- Mo3Mn3Ir3Si2Ge [Imm2]: PBEsol energy of mixing from MoMnIrSi and MoMnIrGe in the F-43m structure 0.607 meV/atom, Poisson's ratio (Hill average) 0.317, longitudinal speed of sound in a polycrystal 5.790 km/s, transverse speed of sound in a polycrystal 2.996 km/s, elastic Debye temperature 421.8 K